DFT results

Formula  Symmetry  Functional  Result
SrCa₂Ir  #62  r²SCAN  principal EFG component Vzz at the Sr site 5.80 ×10²¹ V/m²; quadrupole asymmetry parameter for strontium 0.76; abs(CQ) for Sr 42.8 MHz; highest Sr NQR frequency 6.79 MHz; principal EFG component Vzz at the Ca site 3.18 ×10²¹ V/m²; quadrupole asymmetry parameter for calcium 0.33
Co₃InSn₂  #191  r²SCAN  principal EFG component Vzz at the Co site -3.62 ×10²¹ V/m²; quadrupole asymmetry parameter for cobalt 0.98; abs(CQ) for Co 36.7 MHz; highest Co NQR frequency 7.05 MHz; principal EFG component Vzz at the In site 37.5 ×10²¹ V/m²; quadrupole asymmetry parameter for indium 0.10
SrSnS3  R-3  r2SCAN+rVV10  principal EFG component Vzz at the Sr site 0.86 ×10²¹ V/m²; quadrupole asymmetry parameter for strontium 0.00; abs(CQ) for Sr 6.35 MHz; highest Sr NQR frequency 1.06 MHz; principal EFG component Vzz at the Sn site -0.55 ×10²¹ V/m²; quadrupole asymmetry parameter for tin 0.00
NiInGaO₄  #74  r2SCAN+U  principal EFG component Vzz at the Ni site -0.44 ×10²¹ V/m²; quadrupole asymmetry parameter for nickel 0.02; abs(CQ) for Ni 1.74 MHz; highest Ni NQR frequency 0.871 MHz; principal EFG component Vzz at the In site -2.32 ×10²¹ V/m²; quadrupole asymmetry parameter for indium 0.99